- amorphous Ta2O5, Ga on Ta's site, mean over sites: HSE06 (remark: this method failed its lab check; a learned potential made the glass) (0/−) CTL above the VBM 2.11 eV, (0/−) CTL below the CBM 2.77 eV, (−/2−) CTL above the VBM 1.16 eV, (−/2−) CTL below the CBM 3.72 eV, (0/2−) CTL above the VBM 1.64 eV, (0/2−) CTL below the CBM 3.25 eV
- Mg2TeSe (P3m1), tellurium-on-selenium antisite, under the most favorable growth conditions for the defect: r2SCAN+rVV10 with HSE06 band edges (remark: Its formation energy is below zero at every Fermi level, so either the crystal takes up this defect in bulk, or a competing phase that would limit it isn't listed) formation energy (charge 0, Fermi level at VBM) -0.14 eV
- Ba2AlSe4 (P21/c): r2SCAN+rVV10 magnetic moment per atom 0.00 μB/atom
- In4Al4P7As (Pm), neutral indium vacancy (site 3 of 4), 32 atoms per supercell, pure elements as reference: LDA (remark: doubtful: it includes the strain energy of another functional's geometry) defect formation enthalpy ΔHf 3.80 eV